{"formula": "trigonal Zr4NbHgCdTlB8", "sg": "P3m1", "xc": "DFT-PBEsol", "volume of the conventional unit cell (16 atoms) [Å³]": 207.5}
{"formula": "KIn3Cl4", "sg": "R3m", "xc": "r2SCAN+rVV10", "volume of the conventional unit cell (hexagonal axes, Z = 3) [Å³]": 656.6, "volume per atom [Å³]": 27.36}
{"formula": "tetragonal BeO", "sg": "I4/m", "xc": "Tersoff (force field)", "volume of the conventional unit cell (16 atoms) [Å³]": 148.3}
{"formula": "hexagonal AlB3N4", "sg": "P-6m2", "xc": "DFT (LDA)", "volume of the conventional unit cell [Å³]": 83.52, "number of formula units Z": 1}
{"formula": "cubic NaUO3", "sg": "Pm-3m", "xc": "LDA+U", "volume of the conventional unit cell (Z = 1) [Å³]": 78.48}
{"formula": "tetragonal MgGaCH", "sg": "P4/mmm", "xc": "DFT-PBE", "volume of the conventional unit cell (Z = 1) [Å³]": 43.94}
{"formula": "cubic LuIn3", "sg": "Pm-3m", "xc": "DFT (LDA)", "volume of the conventional unit cell [Å³]": 88.36, "number of formula units Z": 1, "volume per atom [Å³]": 22.09}
{"formula": "hexagonal CaPtPb", "sg": "P-62m", "xc": "DFT-r2SCAN", "volume of the conventional unit cell (9 atoms) [Å³]": 209.1, "volume per atom [Å³]": 23.23}
{"formula": "monoclinic GaAl2", "sg": "C2/c", "xc": "DFT-PBEsol", "volume of the conventional unit cell [Å³]": 200.3, "number of formula units Z": 4, "volume per atom [Å³]": 16.69}
{"formula": "monoclinic Cu2ZrSeS2", "sg": "Cm", "xc": "SG4", "volume of the conventional unit cell [Å³]": 451.9, "number of atoms in the cell": 24, "volume per atom [Å³]": 18.83}
{"formula": "tetragonal Sr2MnO4", "sg": "I4/mmm", "xc": "DFT-PBEsol", "remark": "not the ground state", "volume of the conventional unit cell (Z = 2) [Å³]": 176.0}
{"formula": "monoclinic InAl4As2Sb3", "sg": "Cm", "xc": "PET-MAD-S 1.6+D3(BJ) (machine-learned potential)", "volume of the conventional unit cell (20 atoms) [Å³]": 543.0}
{"formula": "monoclinic Zr3Pd4Zn2", "sg": "C2/m", "xc": "DFT-r2SCAN", "volume of the conventional unit cell (Z = 2) [Å³]": 312.7, "volume per atom [Å³]": 17.37}
{"formula": "monoclinic NbZrS2Te2", "sg": "P2/m", "xc": "rev-vdW-DF2", "volume of the conventional unit cell [Å³]": 144.7, "number of atoms in the cell": 6}
{"formula": "monoclinic Zn6MoWN8", "sg": "Pm", "xc": "DFT-PBEsol", "volume of the conventional unit cell [Å³]": 192.9, "number of atoms in the cell": 16, "volume per atom [Å³]": 12.05}
{"formula": "tetragonal Rh2CuSn", "sg": "P4/mmm", "xc": "DFT-r2SCAN", "volume of the conventional unit cell (Z = 1) [Å³]": 58.60, "volume per atom [Å³]": 14.65}
{"formula": "rhombohedral Na3AuS2", "sg": "R-3c", "xc": "PET-OMat-S (machine-learned potential)", "volume of the conventional unit cell (hexagonal axes) [Å³]": 865.3, "number of atoms in the cell": 36}
{"formula": "ZrSi2", "sg": "Cmcm", "xc": "DFT-r2SCAN", "volume of the conventional unit cell [Å³]": 201.0, "number of formula units Z": 4, "volume per atom [Å³]": 16.75}
{"formula": "rhombohedral ZnGeF6", "sg": "R-3", "xc": "DFT-r2SCAN", "volume of the conventional unit cell (hexagonal axes) [Å³]": 283.0, "number of formula units Z": 3}
{"formula": "rock-salt VN", "sg": "Fm-3m", "xc": "PET-OMat-S (machine-learned potential)", "volume of the conventional unit cell (Z = 4) [Å³]": 70.22}
{"formula": "monoclinic K2MgGeSe2S2", "sg": "C2", "xc": "rev-vdW-DF2", "volume of the conventional unit cell [Å³]": 402.7, "number of atoms in the cell": 16, "volume per atom [Å³]": 25.17}
{"formula": "Ti2CSn MAX phase", "sg": "P63/mmc", "xc": "DFT-PBE", "volume of the conventional unit cell (8 atoms) [Å³]": 120.7, "volume per atom [Å³]": 15.09}
{"formula": "In2GaAlP2As2", "sg": "P1", "xc": "PET-OMat-S (machine-learned potential)", "volume of the conventional unit cell (16 atoms) [Å³]": 399.3}
{"formula": "CaCu", "sg": "Pm-3m", "xc": "PET-OMAD-S (machine-learned potential)", "volume of the conventional unit cell (Z = 1) [Å³]": 42.70}